Within HSE06 hybrid DFT, orthorhombic As2Fr2MnNa (space group Ibam) is found to have a computed band gap Eg of 0.00 eV.

tetragonal ordered Hf0.5Zr1.5Zn (space group P4mm) was studied in r2SCAN+SOC, where its computed band gap Eg equals 0.00 eV.

hexagonal Cl3O12Y (space group P6_3/m) was studied in HSE06 hybrid DFT, where its computed band gap Eg equals 7.34 eV.

rhombohedral ordered Ge0.5Si3.5C (space group R3m) was studied in PBEsol+D3(BJ), where its computed band gap Eg equals 0.00 eV.